1. Nb<sub>3</sub>SeCl<sub>7</sub> (space group P3m1): r2SCAN+rVV10 per-atom electron population of the occupied Nb(4d) states 3.9, per-atom electron population of the occupied Se(4p) states 4.2, occupied Se 4p band center relative to the valence band maximum -2.61 eV, per-atom electron population of the occupied Cl(3p) states 5.3, occupied Cl 3p band center relative to the valence band maximum -4.22 eV
2. Ba<sub>3</sub>B<sub>6</sub>O<sub>11</sub>(OH)<sub>2</sub> (space group Pc): DFT (r2SCAN) per-atom electron population of the occupied Ba(5p) states 5.9, occupied Ba 5p band center relative to the valence band maximum -10.54 eV, per-atom electron population of the occupied H(1s) states 0.4, occupied H 1s band center relative to the valence band maximum -6.24 eV, per-atom electron population of the occupied B(2p) states 1.1, occupied B 2p band center relative to the valence band maximum -5.25 eV
3. CrVO3 (space group P1): r2SCAN+U per-atom electron population of the occupied Cr(3d) states 4.1, occupied Cr 3d band center relative to the valence band maximum -3.19 eV, per-atom electron population of the occupied V(3d) states 3.1, occupied V 3d band center relative to the valence band maximum -2.51 eV, per-atom electron population of the occupied O(2p) states 5.0, occupied O 2p band center relative to the valence band maximum -4.67 eV
4. Fe<sub>2</sub>SnI<sub>8</sub> (space group C2/m): r2SCAN+U+rVV10 per-atom electron population of the occupied Fe(3d) states 6.1, occupied Fe 3d band center relative to the valence band maximum -5.74 eV, per-atom electron population of the occupied Sn(5s) states 1.9, occupied Sn 5s band center relative to the valence band maximum -5.39 eV, per-atom electron population of the occupied Sn(5p) states 1.7, per-atom electron population of the occupied I(5p) states 5.3
5. RbAgMoBr6 (space group C2/c): r2SCAN+U+rVV10 per-atom electron population of the occupied Rb(4p) states 6.0, occupied Rb 4p band center relative to the valence band maximum -9.69 eV, per-atom electron population of the occupied Ag(4d) states 9.6, occupied Ag 4d band center relative to the valence band maximum -3.17 eV, per-atom electron population of the occupied Mo(4d) states 4.6, occupied Mo 4d band center relative to the valence band maximum -2.60 eV
6. Cs3LaAc2S6 (space group C2/m): r2SCAN+rVV10 per-atom electron population of the occupied Ac(5f) states 0.5, occupied Ac 5f band center relative to the valence band maximum -1.84 eV, per-atom electron population of the occupied S(3p) states 4.9, occupied S 3p band center relative to the valence band maximum -0.80 eV
7. La<sub>2</sub>MgNi<sub>2</sub>Al<sub>3</sub> (space group Cm): DFT (r2SCAN) per-atom electron population of the occupied La(5d) states 2.4, occupied La 5d band centre relative to E<sub>F</sub> -2.06 eV, per-atom electron population of the occupied La(4f) states 0.2, occupied La 4f band centre relative to E<sub>F</sub> -1.45 eV, per-atom electron population of the occupied Ni(3d) states 8.9, occupied Ni 3d band centre relative to E<sub>F</sub> -2.03 eV
8. Tl<sub>2</sub>Ti<sub>4</sub>O<sub>9</sub> (space group C2/m): DFT (r2SCAN) per-atom electron population of the occupied O(2p) states 4.9, occupied O 2p band center relative to the valence band maximum -2.38 eV
9. Ag<sub>4</sub>Zn<sub>4</sub>In (space group I4/mmm): DFT (r2SCAN) per-atom electron population of the occupied Ag(4d) states 9.8, occupied Ag 4d band centre relative to E<sub>F</sub> -5.34 eV, per-atom electron population of the occupied Zn(3d) states 10, occupied Zn 3d band centre relative to E<sub>F</sub> -7.91 eV, per-atom electron population of the occupied In(5s) states 1.5, occupied In 5s band centre relative to E<sub>F</sub> -6.20 eV
10. sarabauite CaSb<sub>10</sub>O<sub>10</sub>S<sub>6</sub>: DFT (r2SCAN) per-atom electron population of the occupied Sb(5s) states 1.6, occupied Sb 5s band center relative to the valence band maximum -7.08 eV, per-atom electron population of the occupied Sb(5p) states 1.8, occupied Sb 5p band center relative to the valence band maximum -3.57 eV, per-atom electron population of the occupied O(2p) states 5.0, occupied O 2p band center relative to the valence band maximum -3.72 eV
11. Sc<sub>4</sub>Ru<sub>7</sub>Ge<sub>6</sub> (space group Im-3m): DFT (r2SCAN) per-atom electron population of the occupied Sc(3d) states 1.8, occupied Sc 3d band centre relative to E<sub>F</sub> -2.25 eV, per-atom electron population of the occupied Ru(4d) states 7.4, occupied Ru 4d band centre relative to E<sub>F</sub> -2.24 eV, per-atom electron population of the occupied Ge(4s) states 1.4, occupied Ge 4s band centre relative to E<sub>F</sub> -9.03 eV
12. La<sub>3</sub>TeO<sub>6</sub>Cl<sub>3</sub> (space group P6<sub>3</sub>/m): DFT (r2SCAN) per-atom electron population of the occupied La(5d) states 1.1, occupied La 5d band center relative to the valence band maximum -2.23 eV, per-atom electron population of the occupied La(4f) states 0.2, occupied La 4f band center relative to the valence band maximum -1.27 eV, per-atom electron population of the occupied Te(5s) states 0.8, occupied Te 5s band center relative to the valence band maximum -8.78 eV
13. C16H12CuN8 (space group C2/c): r2SCAN+rVV10 per-atom electron population of the occupied Cu(3d) states 9.2, occupied Cu 3d band center relative to the valence band maximum -2.08 eV, per-atom electron population of the occupied C(2p) states 2.7, occupied C 2p band center relative to the valence band maximum -4.90 eV, per-atom electron population of the occupied N(2p) states 3.8, occupied N 2p band center relative to the valence band maximum -3.95 eV
14. C4H5AgN4S2 (space group P-1): r2SCAN+rVV10 per-atom electron population of the occupied Ag(4d) states 9.9, occupied Ag 4d band center relative to the valence band maximum -2.58 eV, per-atom electron population of the occupied C(2p) states 2.3, occupied C 2p band center relative to the valence band maximum -5.77 eV, per-atom electron population of the occupied N(2p) states 3.2, occupied N 2p band center relative to the valence band maximum -5.22 eV
15. YZnGa (space group P-6m2): DFT (r2SCAN) per-atom electron population of the occupied Ga(4p) states 2.9, occupied Ga 4p band centre relative to E<sub>F</sub> -2.32 eV
16. C<sub>16</sub>H<sub>16</sub>CuN<sub>2</sub>O<sub>5</sub> (space group P-1): r2SCAN+rVV10 per-atom electron population of the occupied C(2p) states 2.6, occupied C 2p band center relative to the valence band maximum -5.35 eV, per-atom electron population of the occupied O(2p) states 4.8, occupied O 2p band center relative to the valence band maximum -3.60 eV
17. L21 Co<sub>2</sub>TiSi: DFT (r2SCAN) per-atom electron population of the occupied Co(3d) states 7.9, occupied Co 3d band centre relative to E<sub>F</sub> -2.50 eV, per-atom electron population of the occupied Ti(3d) states 3.0, occupied Ti 3d band centre relative to E<sub>F</sub> -2.86 eV, per-atom electron population of the occupied Si(3p) states 3.3, occupied Si 3p band centre relative to E<sub>F</sub> -4.58 eV
18. Ba<sub>4</sub>Bi<sub>5</sub>As<sub>2</sub> (space group P2/m): r2SCAN+rVV10 per-atom electron population of the occupied As(4s) states 1.8, occupied As 4s band centre relative to E<sub>F</sub> -10.65 eV, per-atom electron population of the occupied As(4p) states 4.0, occupied As 4p band centre relative to E<sub>F</sub> -2.83 eV
19. Sr3La (space group P-6m2): DFT (r2SCAN) per-atom electron population of the occupied La(5d) states 2.5, occupied La 5d band centre relative to E<sub>F</sub> -0.72 eV, per-atom electron population of the occupied La(4f) states 0.1, occupied La 4f band centre relative to E<sub>F</sub> -0.61 eV
20. Ca<sub>2</sub>Cu(Te<sub>2</sub>O<sub>4</sub>F<sub>2</sub>)(TeO<sub>3</sub>)<sub>2</sub> (space group P-1): r2SCAN+U per-atom electron population of the occupied Cu(3d) states 9.2, occupied Cu 3d band center relative to the valence band maximum -3.31 eV, per-atom electron population of the occupied Te(5s) states 1.3, occupied Te 5s band center relative to the valence band maximum -7.99 eV, per-atom electron population of the occupied Te(5p) states 1.9, occupied Te 5p band center relative to the valence band maximum -4.01 eV
21. Sc<sub>5</sub>Mo (space group Cm): DFT (r2SCAN) per-atom electron population of the occupied Sc(3d) states 1.8, occupied Sc 3d band centre relative to E<sub>F</sub> -1.01 eV, per-atom electron population of the occupied Mo(4d) states 5.7, occupied Mo 4d band centre relative to E<sub>F</sub> -1.22 eV
22. PbFe(BO3)2 (space group R-3): r2SCAN+U per-atom electron population of the occupied Pb(6s) states 1.5, occupied Pb 6s band centre relative to E<sub>F</sub> -6.21 eV, per-atom electron population of the occupied Pb(6p) states 0.9, occupied Pb 6p band centre relative to E<sub>F</sub> -4.58 eV, per-atom electron population of the occupied Fe(3d) states 5.6, occupied Fe 3d band centre relative to E<sub>F</sub> -6.56 eV
23. Pb<sub>8</sub>Fe<sub>3</sub>F<sub>24</sub> (space group P-1): r2SCAN+U per-atom electron population of the occupied Pb(6s) states 1.9, occupied Pb 6s band center relative to the valence band maximum -6.63 eV, per-atom electron population of the occupied Pb(6p) states 0.7, occupied Pb 6p band center relative to the valence band maximum -5.58 eV, per-atom electron population of the occupied Fe(3d) states 5.7, occupied Fe 3d band center relative to the valence band maximum -6.25 eV
24. MnNi<sub>5</sub>Te (space group P4/mmm): DFT (r2SCAN) per-atom electron population of the occupied Te(5p) states 4.3, occupied Te 5p band centre relative to E<sub>F</sub> -5.14 eV